Computed values

W5Al2C3 [R-3m] was studied in PET-MAD-S 1.6 (machine-learned potential), where its cell volume (hexagonal axes) equals 382.0 Å³ and its number of formula units Z equals 3.